DFT results

Ni2AuSn (Fm-3m) was studied in PBEsol+DMFT, where its γ_el equals 6.088 mJ/(mol K²).
Within PBEsol+DMFT, MoMnFeGa (F-43m) is found to have a γ_el of 2.352 mJ/(mol K²).
La2Co4Ge3As (Amm2) was studied in PBEsol+DMFT, where its γ_el equals 66.84 mJ/(mol K²).
VSi2C3 (Cmc21) (cell parameters taken from MoSi2C3) was studied in PBEsol+DMFT, where its γ_el equals 15.270 mJ/(mol K²).
WMo2O6(001) surface (P42/mnm) (film 12.1 angstroms in thickness) was studied in PBEsol+DMFT, where its γ_el equals 12.699 mJ/(mol K²).
Within PBEsol+DMFT, Fe3NiSi4 (R3) is found to have a γ_el of 35.072 mJ/(mol K²).
FeAlPb (I4mm) was studied in PBEsol+DMFT, where its γ_el equals 51.60 mJ/(mol K²).
Within PBEsol+DMFT, Pd2In (Fd-3m) is found to have a γ_el of 5.829 mJ/(mol K²).
Within PBEsol+DMFT, Co2CuAl4(101) surface (I4/mmm) (film 11.0 angstroms in thickness) is found to have a γ_el of 39.718 mJ/(mol K²).
V2FeCo3 (C2) was studied in PBEsol+DMFT, where its γ_el equals 47.064 mJ/(mol K²).
Within PBEsol+DMFT, Nb3NiO8 (Cm) (on the lattice of V3NiO8) is found to have a γ_el of 26.12 mJ/(mol K²).
WNiRh (C2/m) (2:2 superlattice) was studied in PBEsol+DMFT, where its γ_el equals 5.499 mJ/(mol K²).
Hf6Nb2VIn3 (Cmmm) was studied in PBEsol+DMFT, where its γ_el equals 42.82 mJ/(mol K²).
Within PBEsol+DMFT, MoPt2 (Cmmm) is found to have a γ_el of 5.817 mJ/(mol K²).
Within PBEsol+DMFT, Hf4NbS8Te2 (P3m1) (+2% uniaxial strain along [11-20], other dimensions held) is found to have a γ_el of 12.57 mJ/(mol K²).
BaCu3O4 (Cmmm) (+2.25% uniaxial strain parallel to [001]) was studied in PBEsol+DMFT, where its γ_el equals 24.520 mJ/(mol K²).